According to r2SCAN+rVV10, Ge1 Rh1 S3 in P2₁/m, No. 11 has a real permittivity ε′ at 633 nm of 9.0 and an imaginary part of the relative permittivity at 633 nm of 15.
According to r²SCAN, Ag3 F6 Ge1 in Pnnm, No. 58 has a real permittivity ε′ at 633 nm of 3.2 and an imaginary part of the relative permittivity at 633 nm of 0.27.
According to r²SCAN, MgZr2Rh2 in P4/mbm has a real permittivity ε′ at 633 nm of 5.7 and an imaginary part of the relative permittivity at 633 nm of 17.
At the r²SCAN level, Y5RuCu4 in P4/mmm shows a real permittivity ε′ at 633 nm of -3.0 and an imaginary part of the relative permittivity at 633 nm of 12.
At the r²SCAN level, Ge2 Ir1 La1 Pd1 in P4/nmm, No. 129 shows a real permittivity ε′ at 633 nm of -1.8 and an imaginary part of the relative permittivity at 633 nm of 15.
At the r²SCAN level, Al3 Mg1 Rh2 in Cmcm, No. 63 shows a real permittivity ε′ at 633 nm of -4.5 and an imaginary part of the relative permittivity at 633 nm of 6.5.
According to r²SCAN, Cu1 Mo1 Pd6 in P4/mmm, No. 123 has a real permittivity ε′ at 633 nm of -15 and an imaginary part of the relative permittivity at 633 nm of 36.
At the r²SCAN level, Y4CoAg in F-43m shows a real permittivity ε′ at 633 nm of -2.2 and an imaginary part of the relative permittivity at 633 nm of 23.
At the r²SCAN level, Cu2 In1 Si1 in P2₁/m, No. 11 shows a real permittivity ε′ at 633 nm of -12 and an imaginary part of the relative permittivity at 633 nm of 25.
At the r²SCAN level, Ba1 In3 Mg3 in Pmmn, No. 59 shows a real permittivity ε′ at 633 nm of -4.4 and an imaginary part of the relative permittivity at 633 nm of 34.
According to r²SCAN, Al1 Ca1 in Cmcm, No. 63 has a real permittivity ε′ at 633 nm of -7.9 and an imaginary part of the relative permittivity at 633 nm of 14.
According to r²SCAN, Ca2 Ge1 Pd6 in C2/m, No. 12 has a real permittivity ε′ at 633 nm of -5.0 and an imaginary part of the relative permittivity at 633 nm of 16.